Simulation summary

HfRuPdGa (I-4m2) was studied in rSCAN, where its cell volume V equals 124.1 Å³ and its number of formula units Z equals 2. Within SevenNet-0 (machine-learned potential), SnGe2Se3 (Cm) is found to have a volume of the unit cell of 313.7 Å³ and a number of atoms in the cell of 12. monoclinic Ti6TaAl5 (P2/m) was studied in MACE-MPA-0 (machine-learned potential), where its unit cell volume (Z = 1) equals 198.2 Å³. Within DFT (PBEsol), cubic AlAsO4 (F-43m) (remark: doubtful: two programs disagree under PBEsol) is found to have a conventional cell volume of 486.5 Å³ and a number of formula units Z of 4.